Computed values

formula	space group	functional	result
BaB2Te2S6	P-1, no. 2	r²SCAN+rVV10	mean Bader basin volume (Ba) 27.4 Å³; mean Bader basin volume (B) 4.8 Å³; mean Bader basin volume (Te) 33.4 Å³; mean Bader basin volume (S) 31.6 Å³
CuPtZr4	P4/mmm, no. 123	DFT-r2SCAN	mean Bader basin volume (Zr) 17.7 Å³; mean Bader basin volume (Pt) 24.9 Å³; mean Bader basin volume (Cu) 20.1 Å³
TaMnRu2	P4/mmm	DFT-r2SCAN	mean Bader basin volume (Ta) 12.7 Å³; mean Bader basin volume (Mn) 10.9 Å³; mean Bader basin volume (Ru) 17.9 Å³
S2BrCl	P1, no. 1	r²SCAN+rVV10	mean Bader basin volume (S) 24.0 Å³; mean Bader basin volume (Br) 36.6 Å³; mean Bader basin volume (Cl) 32.1 Å³